Calculated properties

- Mn6O7F5 (P1): DFT-HSE06 magnitude of the largest Mn magnetic moment within atomic spheres 3.35 Bohr magnetons
- rock salt magnesium selenide: DFT-r2SCAN high-frequency dielectric constant ε∞ (r2SCAN) 5.76; vs measured: electronic permittivity 5.95 (rock-salt)
- Ru2GeSi (P4/mmm): DFT-r2SCAN volume per atom 13.0 Å^3/atom
- AlAs0.75P0.25/Al0.0625Ga0.9375As on GaAs(001): HSE06+SOC electron barrier from AlAs0.75P0.25 into Al0.0625Ga0.9375As 0.065 eV, hole barrier from AlAs0.75P0.25 into Al0.0625Ga0.9375As -0.632 eV, calculated Eg(AlAs0.75P0.25) 1.941 eV, calculated Eg(Al0.0625Ga0.9375As) 1.373 eV
- Fe2Pd5Ni3 (C2/m): MACE-MPA-0 (machine-learned potential) volume per atom 13.6 Å^3/atom
- MnPd3Pt2 (Cmmm), (010) facet, PdPt-terminated, with MnPd beneath: DFT-r2SCAN atom-projected moment m of the Mn atoms closest to the surface 4.11 Bohr magnetons
- PbZnTe2 (R3m), +2% biaxial strain in the (0001) plane, other dimensions held: HSE06+D3 calculated band gap 0.97 eV
- BaSr3O4 (Pm-3m): DFT-PBEsol volume per atom 17.9 Å^3/atom
- Ba2BiFeO6 (Fm-3m), temp. 600 K: r2SCAN+U median mean free path Λ of thermal energy carriers 6.6 nm, v_median of heat-carrying phonons 3.0 km/s, median lifetime of heat-carrying phonons 2.8 ps
- monoclinic strontium aluminate, substitutional lithium on the strontium site (LiSr), Wyckoff site 2a, x = 0.2, y = 0, z = 0.03: r2SCAN with HSE06 band edges (remark: further charges may be stable) number of unpaired electrons in the 0 charge state 1, number of unpaired electrons in the -1 charge state 0.00
- MgTaN2 (P63/mmc): DFT-r2SCAN crystal density 9.34 g cm⁻³, energy above the convex hull of competing phases 67 meV/atom, cohesive energy of the solid 6.11 eV atom⁻¹, N(EF) 0.32 per eV per atom
- Li8Ta2O9 (P-1), native oxygen interstitial (O_i): r2SCAN with HSE06 band edges number of unpaired electrons in the +2 charge state 0.00, number of unpaired electrons in the +1 charge state 1, number of unpaired electrons in the 0 charge state 0.00, number of unpaired electrons in the -1 charge state 1, number of unpaired electrons in the -2 charge state 0.00
- K2Pd2USe4 (C2/m): r2SCAN+rVV10 distance between the nearest palladium and selenium atoms 2.50 Å, distance between the nearest uranium and selenium atoms 2.78 Å, distance between the nearest potassium and selenium atoms 3.28 Å
- BaRhAl11 (C2/m): DFT-r2SCAN resistivity–mean free path product along the worst axis 20.7 ×10⁻¹⁶ Ω m²
- MgHgZnF6 (P-31c): DFT-r2SCAN me* in the ab plane 0.53 m₀, electron effective mass along the c axis 0.52 m₀
- thortveitite-type Sc2Ge2O7 (C2/m): DFT-HSE06 calculated band gap 6.33 eV